CaEuO₈U₂ [No. 166] was studied in r2SCAN meta-GGA (remark: metallic, and in good metals electrons carry most of the heat), where its B/G equals 2.61, its longitudinal speed of sound equals 5.38 km/s, its S-wave velocity V_S equals 2.71 km/s, its v_m equals 3.04 km/s, its T_D equals 385 K and its minimum lattice thermal conductivity κ_min equals 1.1 W m-1 K-1. GaInO₃ [No. 148] was studied in r2SCAN meta-GGA, where its B/G equals 2.50, its longitudinal speed of sound equals 6.68 km/s, its S-wave velocity V_S equals 3.41 km/s, its v_m equals 3.82 km/s, its T_D equals 510 K and its minimum lattice thermal conductivity κ_min equals 1.5 W m-1 K-1. Within r2SCAN meta-GGA, Sc4Pd2CuAg [R-3m] (remark: metallic, and in good metals electrons carry most of the heat) is found to have a B/G of 3.12, a longitudinal speed of sound of 4.85 km/s, a S-wave velocity V_S of 2.30 km/s, a v_m of 2.59 km/s, a T_D of 293 K and a minimum lattice thermal conductivity κ_min of 0.76 W m-1 K-1. Within r2SCAN meta-GGA, CaMgSn [P21/m] is found to have a B/G of 1.22, a longitudinal speed of sound of 4.95 km/s, a S-wave velocity V_S of 3.10 km/s, a v_m of 3.41 km/s, a T_D of 339 K and a minimum lattice thermal conductivity κ_min of 0.69 W m-1 K-1. MgZnSe2 [Pmn21] was studied in r2SCAN+rVV10, where its B/G equals 2.65, its longitudinal speed of sound equals 4.54 km/s, its S-wave velocity V_S equals 2.28 km/s, its v_m equals 2.55 km/s, its T_D equals 263 K and its minimum lattice thermal conductivity κ_min equals 0.61 W m-1 K-1. Within r2SCAN meta-GGA, Ag₄O₅Te [No. 15] is found to have a B/G of 5.23, a longitudinal speed of sound of 3.28 km/s, a S-wave velocity V_S of 1.28 km/s, a v_m of 1.45 km/s, a T_D of 181 K and a minimum lattice thermal conductivity κ_min of 0.57 W m-1 K-1. Cs3Fe2Cl9 [P-3m1] was studied in r2SCAN+U+rVV10, where its B/G equals 1.66, its longitudinal speed of sound equals 3.29 km/s, its S-wave velocity V_S equals 1.90 km/s, its v_m equals 2.11 km/s, its T_D equals 208 K and its minimum lattice thermal conductivity κ_min equals 0.43 W m-1 K-1. Within r2SCAN meta-GGA, Ca₂Cu₃Si₄Zn [No. 115] (remark: metallic, and in good metals electrons carry most of the heat) is found to have a B/G of 1.92, a longitudinal speed of sound of 5.90 km/s, a S-wave velocity V_S of 3.27 km/s, a v_m of 3.64 km/s, a T_D of 428 K and a minimum lattice thermal conductivity κ_min of 1.1 W m-1 K-1. Within r2SCAN+rVV10, AgSb₂Se₃Te [No. 166] (remark: metallic, and in good metals electrons carry most of the heat) is found to have a B/G of 5.88, a longitudinal speed of sound of 3.37 km/s, a S-wave velocity V_S of 1.26 km/s, a v_m of 1.43 km/s, a T_D of 139 K and a minimum lattice thermal conductivity κ_min of 0.35 W m-1 K-1. Rh₂TaTi [No. 123] was studied in r2SCAN meta-GGA (remark: metallic, and in good metals electrons carry most of the heat), where its B/G equals 2.65, its longitudinal speed of sound equals 5.44 km/s, its S-wave velocity V_S equals 2.72 km/s, its v_m equals 3.05 km/s, its T_D equals 368 K and its minimum lattice thermal conductivity κ_min equals 0.99 W m-1 K-1. Within r2SCAN meta-GGA, Al₂Cu₇Y₃ [No. 166] (remark: metallic, and in good metals electrons carry most of the heat) is found to have a B/G of 2.52, a longitudinal speed of sound of 4.92 km/s, a S-wave velocity V_S of 2.51 km/s, a v_m of 2.81 km/s, a T_D of 331 K and a minimum lattice thermal conductivity κ_min of 0.86 W m-1 K-1. Within r2SCAN meta-GGA, AuCaCu [No. 12] (remark: metallic, and in good metals electrons carry most of the heat) is found to have a B/G of 2.77, a longitudinal speed of sound of 3.59 km/s, a S-wave velocity V_S of 1.77 km/s, a v_m of 1.99 km/s, a T_D of 218 K and a minimum lattice thermal conductivity κ_min of 0.54 W m-1 K-1. Within r2SCAN meta-GGA, Al₄HfPd₂Sc [No. 38] (remark: metallic, and in good metals electrons carry most of the heat) is found to have a B/G of 1.80, a longitudinal speed of sound of 5.79 km/s, a S-wave velocity V_S of 3.27 km/s, a v_m of 3.64 km/s, a T_D of 422 K and a minimum lattice thermal conductivity κ_min of 1.0 W m-1 K-1. Ir₂La₂Y [No. 127] was studied in r2SCAN meta-GGA (remark: metallic, and in good metals electrons carry most of the heat), where its B/G equals 4.23, its longitudinal speed of sound equals 3.25 km/s, its S-wave velocity V_S equals 1.38 km/s, its v_m equals 1.55 km/s, its T_D equals 158 K and its minimum lattice thermal conductivity κ_min equals 0.39 W m-1 K-1. As₂Co₂Nd [No. 139] was studied in r2SCAN meta-GGA (remark: metallic, and in good metals electrons carry most of the heat), where its B/G equals 1.68, its longitudinal speed of sound equals 5.02 km/s, its S-wave velocity V_S equals 2.89 km/s, its v_m equals 3.21 km/s, its T_D equals 375 K and its minimum lattice thermal conductivity κ_min equals 0.93 W m-1 K-1. Within r2SCAN meta-GGA, CaIn₅Mn [No. 123] (remark: metallic, and in good metals electrons carry most of the heat) is found to have a B/G of 1.86, a longitudinal speed of sound of 3.48 km/s, a S-wave velocity V_S of 1.95 km/s, a v_m of 2.17 km/s, a T_D of 223 K and a minimum lattice thermal conductivity κ_min of 0.49 W m-1 K-1.